Simulation summary

Compound; Symmetry; Functional; Result
Zr6Si2P; P-62m, No. 189; r2SCAN meta-GGA; "interband ε2 (0.5 eV) 53; interband ε2 (0.75 eV) 39; interband ε2 (1 eV) 33; interband ε2 (1.25 eV) 35; interband ε2 (1.5 eV) 36; interband ε2 (2 eV) 24"
Ba3GeO5; P-43m, No. 215; r2SCAN meta-GGA; "elastic constant (C11) 100 GPa; elastic constant (C12) 65.4 GPa; elastic constant (C44) 32.1 GPa"